{"formula": "ThTeF₂", "sg": "Pmmn, #59", "xc": "HSE06 hybrid DFT", "ΔE_f [eV per atom]": -3.17}
{"formula": "NaSbP₂S₆", "sg": "P2₁, #4", "xc": "r2SCAN meta-GGA", "largest longitudinal component of the piezoelectric stress tensor in any direction [C m⁻²]": 0.52, "highest longitudinal piezoelectric charge constant d [pC/N]": 23.6, "largest piezoelectric shear constant d [pC/N]": 23.4, "abs(d_h) [pC/N]": 23.3, "max. longitudinal piezo voltage constant g [mV m/N]": 194, "(k_t²)_max [%]": 10.1}
{"formula": "TiIr₃ (100)/SrZnF₄ (001) stack", "xc": "r²SCAN+rVV10 with HSE06 band edges", "remark": "this method failed a lab check: a barrier's change between two metals on one substrate", "electron barrier height [eV]": 3.00, "hole barrier height [eV]": 4.66}
{"formula": "Na2PaTiS4", "sg": "P2/m", "xc": "r2SCAN meta-GGA", "calculated band gap with SOC [eV]": 0.00}
{"formula": "Hf6CN2", "sg": "P-31m", "case": "(2-1-12) surface", "xc": "r2SCAN meta-GGA", "surface formation energy [J/m^2]": 2.05}
{"formula": "Al2W5", "sg": "R-3m", "xc": "r2SCAN meta-GGA", "lowest q = 0 optical phonon frequency ν_opt (minus sign if imaginary) [cm^-1]": 104.2}
{"formula": "crystalline Nb3MoN4 on amorphous HfO2", "xc": "r2SCAN meta-GGA", "remark": "a learned potential made the glass", "vacuum work function of the electrode cleaved from the insulator [eV]": 3.060, "work per unit area to separate the interface without relaxation [J/m^2]": 2.284}
{"formula": "Ca₄GeAs", "sg": "P4/mmm, #123", "xc": "r2SCAN meta-GGA", "remark": "metallic, and in good metals electrons carry most of the heat", "κ_e (Wiedemann–Franz, 300 K) [W/mK]": 12, "bulk modulus divided by modulus of rigidity": 1.54, "longitudinal sound velocity [km s⁻¹]": 5.13, "v_t [km s⁻¹]": 3.02, "average sound velocity [km s⁻¹]": 3.35, "Debye temperature θ_D [K]": 323, "lower limit of lattice thermal conductivity [W/mK]": 0.65}
{"formula": "Ba2ZnSb2", "sg": "Cmc21", "xc": "r²SCAN+rVV10", "B_0 [GPa]": 34}
{"formula": "ZnSr₂N₂", "sg": "I4/mmm, #139", "case": "p-type carriers", "xc": "r²SCAN + SOC", "remark": "The undoped crystal's own electrons and holes change the coefficient by 10 μV/K or more up to 10¹⁸ per cm³ at 900 K, and the second set's often at heavier doping and lower temperature too. Those values hang on the gap, and on giving electrons and holes the same relaxation time. r2SCAN usually makes a gap too narrow. HSE06 gives these bands a gap of 1.64 eV", "Seebeck coefficient S at T = 900 K and doping concentration 1e+18 cm⁻³ [μV/K]": 610, "Seebeck coefficient S at T = 900 K and doping concentration 1e+19 cm⁻³ [μV/K]": 547, "Seebeck coefficient S at T = 900 K and doping concentration 1e+20 cm⁻³ [μV/K]": 351, "Seebeck coefficient S at T = 900 K and doping concentration 1e+21 cm⁻³ [μV/K]": 161}
{"formula": "Rb₁₀O₃Br₄", "sg": "I4/mmm, #139", "xc": "r²SCAN+rVV10", "atomic volume [Å^3/atom]": 33.2}
{"formula": "SnI₂O₆F₂", "sg": "P2₁, #4", "xc": "r²SCAN+rVV10", "calculated band gap of the nonpolar reference structure [eV]": 4.08}
{"formula": "Ta₆Ba₃Si₄O₂₆", "sg": "P6̄2m, #189", "xc": "r2SCAN meta-GGA", "rms atomic displacement of barium per Cartesian direction at 298 K [Å]": 0.089, "rms atomic displacement of tantalum per Cartesian direction at 298 K [Å]": 0.062, "rms atomic displacement of silicon per Cartesian direction at 298 K [Å]": 0.060, "rms atomic displacement of oxygen per Cartesian direction at 298 K [Å]": 0.088}
{"formula": "Nb₂TiSrN₅", "sg": "P2₁/c, #14", "xc": "r2SCAN meta-GGA", "ΔE_f [eV per atom]": -1.38}
{"formula": "Nb₅Ta₇(131)", "sg": "Cmmm, #65", "xc": "r2SCAN meta-GGA", "remark": "on the Ta2Nb side of (131), next to Nb and Ta", "E_a(H₂O* dissociation, r2SCAN) [eV]": 0.24, "energy of the H₂O dissociation transition state with the r2SCAN functional [eV]": -0.752, "r²SCAN co-adsorption energy of adjacent H₂O fragments [eV]": -2.62}
{"formula": "NdNiB5O10", "sg": "P21/c", "xc": "r²SCAN+U", "C44 [GPa]": 111, "C55 [GPa]": 90.1, "C66 [GPa]": 95.8, "C15 [GPa]": 41.6, "C25 [GPa]": 10.7, "C35 [GPa]": 3.2}
{"formula": "CoTlRbI₄", "sg": "P2₁/m, #11", "xc": "r²SCAN+U+rVV10", "V_zz(Rb) [×10²¹ V/m²]": -2.33, "EFG asymmetry (Rb)": 0.45, "abs(C_Q) for Rb [MHz]": 7.52, "highest pure quadrupole resonance frequency of rubidium [MHz]": 3.88, "V_zz(Tl) [×10²¹ V/m²]": -3.74, "EFG asymmetry (Tl)": 0.14}
{"formula": "Ga₂AuCuTe₄", "sg": "I4̄, #82", "xc": "r²SCAN and r²SCAN+rVV10", "wavenumber of the highest-lying longitudinal polar phonon [cm^-1]": 218}
{"formula": "La₃PTe₂", "sg": "Immm, #71", "xc": "r²SCAN+rVV10", "interband part of Im ε(ω) at a photon energy of 0.5 eV": 5.6, "interband part of Im ε(ω) at a photon energy of 0.75 eV": 11, "interband part of Im ε(ω) at a photon energy of 1 eV": 4.9, "interband part of Im ε(ω) at a photon energy of 1.25 eV": 2.3, "interband part of Im ε(ω) at a photon energy of 1.5 eV": 1.7, "interband part of Im ε(ω) at a photon energy of 2 eV": 1.8}
{"formula": "Rb₂TeCl₆ (111) covered by Rb₂SnCl₆ (111)", "xc": "r²SCAN+rVV10 with HSE06 band edges", "VBO (Rb₂SnCl₆ − Rb₂TeCl₆) [eV]": -1.25, "CBO (Rb₂SnCl₆ − Rb₂TeCl₆) [eV]": -0.550}
{"formula": "Ge₇C", "sg": "Pmm2, #25", "xc": "r2SCAN meta-GGA", "unit cell dimension a [Å]": 3.816, "cell length b [Å]": 7.670, "unit-cell edge length c [Å]": 5.396, "calculated density [g/cm3]": 5.472, "mean NN distance [Å]": 2.233}
{"formula": "gaspéite (nickel(II) carbonate)", "case": "+2% uniaxial strain parallel to [11̄00]", "xc": "r2SCAN meta-GGA", "remark": "not the ground state; doubtful", "CBM effective mass [m_e]": 3.00}
{"formula": "AgAuTi₄", "sg": "P4/mmm, #123", "xc": "MACE-MPA-0 (machine-learned potential)", "B_0 [GPa]": 128}
{"formula": "SbS2", "sg": "C2/m", "xc": "r²SCAN+rVV10", "elastic shear modulus [GPa]": 16.5, "elastic modulus (E) [GPa]": 42.3, "lateral contraction ratio ν": 0.28, "calculated density [g/cm3]": 4.30, "bulk modulus under hydrostatic loading [GPa]": 25.1, "A_U": 3.1}